Li3CmSe3 (R-3); DFT (r2SCAN); nearest-neighbour Li–Se distance 2.56 Å; minimum Cm–Se interatomic distance 2.91 Å
Mg2SnSiAs4 (I-4); r2SCAN+rVV10; nearest-neighbour Si–As distance 2.35 Å; nearest-neighbour Mg–As distance 2.59 Å; nearest-neighbour Sn–As distance 2.61 Å
Zr5Zn4Si4 (I4/m); DFT (r2SCAN); nearest-neighbour Zn–Si distance 2.51 Å; nearest-neighbour Zr–Si distance 2.72 Å
niobium gallium carbide (R3m); DFT (r2SCAN); nearest-neighbour Nb–C distance 2.18 Å; nearest-neighbour Nb–Ga distance 2.82 Å
IrInSb (F-43m); DFT (r2SCAN); nearest-neighbour Ir–In distance 2.76 Å; nearest-neighbour Ir–Sb distance 2.76 Å
CaLa2Cr2Ti2O12 (C2); r2SCAN+U; nearest-neighbour Cr–O distance 1.85 Å; nearest-neighbour Ti–O distance 1.90 Å; nearest-neighbour La–O distance 2.45 Å; nearest-neighbour Ca–O distance 2.48 Å
La2CuSiN (P2_1/m); DFT (r2SCAN); nearest-neighbour Cu–N distance 1.97 Å; nearest-neighbour Cu–Si distance 2.38 Å; nearest-neighbour La–N distance 2.38 Å
YScCTe (P-6m2); DFT (r2SCAN); nearest-neighbour Sc–C distance 2.46 Å; nearest-neighbour Y–C distance 2.52 Å; nearest-neighbour Sc–Te distance 2.96 Å; nearest-neighbour Y–Te distance 3.10 Å
RuIn4 (Im-3m); DFT (r2SCAN); nearest-neighbour Ru–In distance 2.69 Å
RbTb2Ag3Te5 (Cmcm); r2SCAN+rVV10; nearest-neighbour Ag–Te distance 2.76 Å; nearest-neighbour Tb–Te distance 3.07 Å; nearest-neighbour Rb–Te distance 3.66 Å
Ba6Zn2N (P2_1/c); DFT (r2SCAN); nearest-neighbour Ba–N distance 2.70 Å; nearest-neighbour Ba–Zn distance 3.44 Å
Sc7InS5 (Cmcm); DFT (r2SCAN); nearest-neighbour Sc–S distance 2.53 Å; nearest-neighbour Sc–In distance 2.95 Å
Y2Fe2Al2C (C2/m); DFT (r2SCAN); nearest-neighbour Fe–C distance 1.88 Å; nearest-neighbour Y–C distance 2.49 Å; nearest-neighbour Fe–Al distance 2.50 Å
calcium cyanamide (R-3m); DFT (r2SCAN); nearest-neighbour C–N distance 1.23 Å; nearest-neighbour Ca–N distance 2.46 Å
C15H14N2O (P2_1); r2SCAN+rVV10; nearest-neighbour H–N distance 1.01 Å; nearest-neighbour C–H distance 1.08 Å; nearest-neighbour C–O distance 1.24 Å; nearest-neighbour C–N distance 1.34 Å; nearest-neighbour C–C distance 1.39 Å
Ti2V4Ge3C3 (C2/c); DFT (r2SCAN); nearest-neighbour V–C distance 2.03 Å; nearest-neighbour Ti–C distance 2.11 Å; nearest-neighbour V–Ge distance 2.64 Å
RbGa3Br8 (C2/m); r2SCAN+rVV10; nearest-neighbour Ga–Br distance 2.32 Å; nearest-neighbour Rb–Br distance 3.44 Å
Pd15Sn4Bi (P4/mmm); DFT (r2SCAN); nearest-neighbour Pd–Sn distance 2.80 Å; nearest-neighbour Pd–Pd distance 2.81 Å; nearest-neighbour Pd–Bi distance 2.84 Å
Lu2FeGa8 (P4/mmm); DFT (r2SCAN); nearest-neighbour Fe–Ga distance 2.46 Å; nearest-neighbour Ga–Ga distance 2.61 Å; nearest-neighbour Lu–Ga distance 2.93 Å
Ba2HfZrO6 (Fm-3m); DFT (r2SCAN); nearest-neighbour Hf–O distance 2.09 Å; nearest-neighbour Zr–O distance 2.10 Å; nearest-neighbour Ba–O distance 2.96 Å
Sr2Pd4SnSb3 (P-4m2); DFT (r2SCAN); nearest-neighbour Pd–Sb distance 2.65 Å; nearest-neighbour Pd–Sn distance 2.71 Å; nearest-neighbour Sr–Sb distance 3.50 Å
Cs2NpO2Br4 (C2/m); r2SCAN+rVV10; nearest-neighbour Np–O distance 1.76 Å; nearest-neighbour Np–Br distance 2.80 Å; nearest-neighbour Cs–O distance 3.27 Å
V5W2Al (I4/mmm); DFT (r2SCAN); nearest-neighbour V–Al distance 2.63 Å; nearest-neighbour V–V distance 2.63 Å; nearest-neighbour V–W distance 2.63 Å
CaPtBi2 (P4/nmm); r2SCAN+rVV10; nearest-neighbour Pt–Bi distance 2.80 Å; nearest-neighbour Ca–Pt distance 3.19 Å; nearest-neighbour Bi–Bi distance 3.30 Å
Ba2PtAmO6 (C2/m); DFT (r2SCAN); nearest-neighbour Pt–O distance 2.00 Å; nearest-neighbour Am–O distance 2.18 Å; nearest-neighbour Ba–O distance 2.82 Å
Y4CrOS6 (Pmn2_1); DFT (r2SCAN); nearest-neighbour Y–O distance 2.23 Å; nearest-neighbour Cr–S distance 2.39 Å; nearest-neighbour Y–S distance 2.66 Å
LaPd2Sb2 (I4/mmm); DFT (r2SCAN); nearest-neighbour Pd–Sb distance 2.65 Å; nearest-neighbour La–Sb distance 3.52 Å
Ba7TiN6 (Pbcn); DFT (r2SCAN); nearest-neighbour Ti–N distance 1.95 Å; nearest-neighbour Ba–N distance 2.58 Å
CsBaNpBr6 (P-31c); r2SCAN+U; nearest-neighbour Np–Br distance 2.92 Å; nearest-neighbour Ba–Br distance 3.22 Å; nearest-neighbour Cs–Br distance 3.65 Å
Nb2Se3 (P3m1); r2SCAN+rVV10; nearest-neighbour Nb–Se distance 2.59 Å
K2RuF8 (C2/m); DFT (r2SCAN); nearest-neighbour Ru–F distance 1.86 Å; nearest-neighbour F–F distance 1.98 Å; nearest-neighbour K–F distance 2.60 Å
InCrTe4 (C2/m); r2SCAN+rVV10; nearest-neighbour Cr–Te distance 2.75 Å; nearest-neighbour In–Te distance 2.94 Å